DFT results

crystal & symmetry & case & theory & remark & result \\
\hline
Lu$_2$Ti$_4$O$_{11}$ & C2/c & native Ti interstitial (Ti$_{\mathrm{i}}$), under the most favorable growth conditions for the defect & r2SCAN with HSE06 band edges & further charges may be stable & formation energy (charge -2, Fermi level at VBM) 11.86 eV \\
MgZn$_2$Se$_3$ & Cc & Se vacancy (V$_{\mathrm{Se}}$), 4a (0.39, 0.08, 0.13), allowed μ$_i$ giving the lowest defect ΔH$_f$ & r2SCAN with HSE06 band edges & further charges may be stable & formation energy (charge +2, Fermi level at VBM) -0.84 eV; formation energy (charge +1, Fermi level at VBM) 1.12 eV; formation energy (charge 0, Fermi level at VBM) 2.34 eV; formation energy (charge -1, Fermi level at VBM) 5.02 eV; formation energy (charge -2, Fermi level at VBM) 7.67 eV \\
Mg$_3$SeS$_2$ & Immm & Li replacing Mg (Li$_{\mathrm{Mg}}$), 2a (0, 0, 0), allowed μ$_i$ giving the lowest defect ΔH$_f$ & r2SCAN with HSE06 band edges & further charges may be stable & formation energy (charge +1, Fermi level at VBM) 1.58 eV; formation energy (charge 0, Fermi level at VBM) 0.92 eV; formation energy (charge -1, Fermi level at VBM) 1.34 eV \\
K$_3$BAs$_2$ & C2/c & As vacancy (V$_{\mathrm{As}}$), under the most favorable growth conditions for the defect & r2SCAN+rVV10 with HSE06 band edges & further charges may be stable & formation energy (charge +1, Fermi level at VBM) 1.05 eV \\
GaVO$_4$ & Cmcm & Cl replacing O (Cl$_{\mathrm{O}}$), 8f (0, 0.24, 0.03), growth conditions giving the lowest defect formation energy & r2SCAN with HSE06 band edges & further charges may be stable & formation energy (charge 0, Fermi level at VBM) 2.29 eV \\
Sn(SeO3)2 & P21/c & Sb on Sn's site, in the growth that favours it most & r2SCAN with HSE06 band edges & - & formation energy (charge +1, Fermi level at VBM) -2.57 eV; formation energy (charge -1, Fermi level at VBM) 3.92 eV \\
pseudowollastonite-type BaGeO$_3$ & C2/c & C replacing O (C$_{\mathrm{O}}$), 8f (0.11, 0.31, 0.75), growth conditions giving the lowest defect formation energy & r2SCAN with HSE06 band edges & - & formation energy (charge -1, Fermi level at VBM) 7.70 eV; formation energy (charge -2, Fermi level at VBM) 12.37 eV \\
MgSnO$_3$ & R3c & vanadium replacing Sn, under the most favorable growth conditions for the defect & r2SCAN with HSE06 band edges & - & formation energy (charge +1, Fermi level at VBM) -2.14 eV; formation energy (charge 0, Fermi level at VBM) 0.74 eV; formation energy (charge -1, Fermi level at VBM) 4.45 eV \\
Al$_2$Ge$_2$O$_7$ & C2/c & native Ge interstitial (Ge$_{\mathrm{i}}$), under the most favorable growth conditions for the defect & r2SCAN with HSE06 band edges & further charges may be stable & formation energy (charge +3, Fermi level at VBM) -4.19 eV; formation energy (charge +2, Fermi level at VBM) -2.83 eV; formation energy (charge +1, Fermi level at VBM) 1.51 eV; formation energy (charge 0, Fermi level at VBM) 4.43 eV \\
BaAuSF & Cmme & S vacancy, in the growth that favours it most & r2SCAN with HSE06 band edges & - & formation energy (charge +2, Fermi level at VBM) 2.19 eV; formation energy (charge +1, Fermi level at VBM) 1.72 eV; formation energy (charge 0, Fermi level at VBM) 1.71 eV; formation energy (charge -1, Fermi level at VBM) 3.64 eV; formation energy (charge -2, Fermi level at VBM) 5.31 eV \\
ordered Cd$_{0.75}$Zn$_{0.25}$Te & P-43m & In replacing Cd (In$_{\mathrm{Cd}}$), under the most favorable growth conditions for the defect & r2SCAN+rVV10 with HSE06 band edges & - & formation energy (charge +1, Fermi level at VBM) -0.78 eV; formation energy (charge 0, Fermi level at VBM) 0.92 eV; formation energy (charge -1, Fermi level at VBM) 2.73 eV \\
Ti$_2$FePtSb$_2$ & I-42d & C replacing Sb (C$_{\mathrm{Sb}}$), under the most favorable growth conditions for the defect & r2SCAN with HSE06 band edges & further charges may be stable & formation energy (charge +2, Fermi level at VBM) 3.92 eV; formation energy (charge +1, Fermi level at VBM) 4.39 eV; formation energy (charge -1, Fermi level at VBM) 5.78 eV \\
MgTa2O6 & Pbcn & Co on Mg's site, in the growth that favours it most & r2SCAN with HSE06 band edges & further charges may be stable & formation energy (charge +3, Fermi level at VBM) -3.96 eV; formation energy (charge +2, Fermi level at VBM) -3.33 eV; formation energy (charge +1, Fermi level at VBM) -2.11 eV; formation energy (charge 0, Fermi level at VBM) 0.10 eV; formation energy (charge -1, Fermi level at VBM) 4.99 eV \\
wolframite-type MgWO4 & P2/c & interstitial Mg, in the growth that favours it most & r2SCAN with HSE06 band edges & further charges may be stable & formation energy (charge +2, Fermi level at VBM) -5.44 eV; formation energy (charge +1, Fermi level at VBM) -1.53 eV; formation energy (charge 0, Fermi level at VBM) 2.52 eV \\
ordered AgSn$_{0.5}$Ge$_{0.5}$S$_2$ & Pmn2$_1$ & Ag-on-Sn antisite defect (Ag$_{\mathrm{Sn}}$), under the most favorable growth conditions for the defect & r2SCAN with HSE06 band edges & - & formation energy (charge 0, Fermi level at VBM) 1.08 eV; formation energy (charge -1, Fermi level at VBM) 1.16 eV; formation energy (charge -2, Fermi level at VBM) 3.31 eV; formation energy (charge -3, Fermi level at VBM) 4.91 eV \\
Cd$_2$SiAs$_4$ & Pnma & H in an interstitial position (H$_{\mathrm{i}}$), under the most favorable growth conditions for the defect & r2SCAN with HSE06 band edges & - & formation energy (charge +1, Fermi level at VBM) 1.46 eV; formation energy (charge -1, Fermi level at VBM) 1.78 eV \\
Cu$_2$CdSnS$_4$ & Pmn2$_1$ & N replacing S (N$_{\mathrm{S}}$), Wyckoff site 4b, x = 0.26, y = 0.15, z = 0.36, growth conditions minimizing the defect formation energy & r2SCAN with HSE06 band edges & - & formation energy (charge 0, Fermi level at VBM) 3.32 eV; formation energy (charge -1, Fermi level at VBM) 3.41 eV \\
AlSb & - & Ti replacing Al (Ti$_{\mathrm{Al}}$), under the most favorable growth conditions for the defect & r2SCAN+rVV10 with HSE06 band edges & - & formation energy (charge +1, Fermi level at VBM) 1.24 eV; formation energy (charge 0, Fermi level at VBM) 1.69 eV; formation energy (charge -1, Fermi level at VBM) 2.73 eV \\
alpha-CaSiO$_3$ & C2/c & P replacing Si (P$_{\mathrm{Si}}$), 8f (0.21, 0.46, 0.12), growth conditions giving the lowest defect formation energy & r2SCAN with HSE06 band edges & - & formation energy (charge +1, Fermi level at VBM) -3.16 eV; formation energy (charge -1, Fermi level at VBM) 6.38 eV \\
CuGa2AsS2 & I-4m2 & Ga vacancy, in the growth that favours it most & r2SCAN with HSE06 band edges & - & formation energy (charge -3, Fermi level at VBM) 4.21 eV \\
Rb$_4$Th$_2$(P$_2$Se$_6$)$_3$ & P-1 & P vacancy (V$_{\mathrm{P}}$), 2i site at (0.22, 0.09, 0.85), under the growth conditions most favorable for the defect & r2SCAN+rVV10 with HSE06 band edges & further charges may be stable & formation energy (charge +3, Fermi level at VBM) 0.67 eV; formation energy (charge +2, Fermi level at VBM) 0.75 eV; formation energy (charge +1, Fermi level at VBM) -0.03 eV; formation energy (charge 0, Fermi level at VBM) 1.23 eV; formation energy (charge -1, Fermi level at VBM) 2.36 eV \\
ZnInPS & R3m & P-on-S antisite defect (P$_{\mathrm{S}}$), under the most favorable growth conditions for the defect & r2SCAN with HSE06 band edges & - & formation energy (charge +1, Fermi level at VBM) 1.13 eV; formation energy (charge 0, Fermi level at VBM) 0.71 eV; formation energy (charge -1, Fermi level at VBM) 0.76 eV \\
ordered Hf$_{0.5}$Zr$_{0.5}$O$_2$ & Cmmm & native Hf interstitial (Hf$_{\mathrm{i}}$), under the most favorable growth conditions for the defect & r2SCAN with HSE06 band edges & further charges may be stable & formation energy (charge +4, Fermi level at VBM) -12.57 eV; formation energy (charge +3, Fermi level at VBM) -8.73 eV; formation energy (charge +2, Fermi level at VBM) -4.92 eV \\
Ba$_2$ZnBi$_2$ & Ibam & Li replacing Zn (Li$_{\mathrm{Zn}}$), under the most favorable growth conditions for the defect & r2SCAN+rVV10 with HSE06 band edges & - & formation energy (charge 0, Fermi level at VBM) 0.17 eV; formation energy (charge -1, Fermi level at VBM) 0.18 eV \\
TaON & C2/m & S replacing N (S$_{\mathrm{N}}$), 4i site at (0.05, 0, 0.86), under the growth conditions most favorable for the defect & r2SCAN with HSE06 band edges & further charges may be stable & formation energy (charge 0, Fermi level at VBM) 2.63 eV \\
MgZnSe2 & P-4m2 & interstitial Mg, in the growth that favours it most & r2SCAN+rVV10 with HSE06 band edges & further charges may be stable & formation energy (charge +2, Fermi level at VBM) -1.65 eV; formation energy (charge +1, Fermi level at VBM) 0.72 eV; formation energy (charge 0, Fermi level at VBM) 2.70 eV \\
SrGa$_2$Ge$_2$O$_8$ & P2$_1$/c & Ge vacancy (V$_{\mathrm{Ge}}$), crystallographic site 4e at (0.44, 0.7, 0.06), synthesis conditions most favoring the defect & r2SCAN with HSE06 band edges & further charges may be stable & formation energy (charge -2, Fermi level at VBM) 12.19 eV; formation energy (charge -3, Fermi level at VBM) 16.37 eV; formation energy (charge -4, Fermi level at VBM) 20.22 eV \\
3R-MoTe$_2$ & - & Tm replacing Mo (Tm$_{\mathrm{Mo}}$), under the most favorable growth conditions for the defect & r2SCAN+rVV10 with HSE06 band edges & further charges may be stable & formation energy (charge 0, Fermi level at VBM) 2.62 eV; formation energy (charge -1, Fermi level at VBM) 2.85 eV \\
Bi$_2$O$_2$(SO$_4$) & C2/c & Bi vacancy (V$_{\mathrm{Bi}}$), under the most favorable growth conditions for the defect & r2SCAN with HSE06 band edges & - & formation energy (charge +2, Fermi level at VBM) 2.32 eV; formation energy (charge +1, Fermi level at VBM) 3.11 eV; formation energy (charge 0, Fermi level at VBM) 4.56 eV; formation energy (charge -1, Fermi level at VBM) 5.91 eV; formation energy (charge -3, Fermi level at VBM) 7.13 eV \\
AgMg$_2$InSe$_4$ & I-42m & Sn replacing In (Sn$_{\mathrm{In}}$), under the most favorable growth conditions for the defect & r2SCAN+rVV10 with HSE06 band edges & further charges may be stable & formation energy (charge +1, Fermi level at VBM) -0.76 eV; formation energy (charge -1, Fermi level at VBM) 2.99 eV \\
AgCuAl2Se4 & I-42m & Ag vacancy, in the growth that favours it most & r2SCAN with HSE06 band edges & - & formation energy (charge 0, Fermi level at VBM) 0.37 eV; formation energy (charge -1, Fermi level at VBM) 0.51 eV \\
InAlSb2 & I-42d & Sb vacancy, in the growth that favours it most & r2SCAN+rVV10 with HSE06 band edges & further charges may be stable & formation energy (charge +3, Fermi level at VBM) 2.59 eV; formation energy (charge +2, Fermi level at VBM) 2.72 eV; formation energy (charge +1, Fermi level at VBM) 2.09 eV; formation energy (charge 0, Fermi level at VBM) 2.74 eV; formation energy (charge -1, Fermi level at VBM) 3.21 eV; formation energy (charge -2, Fermi level at VBM) 4.38 eV \\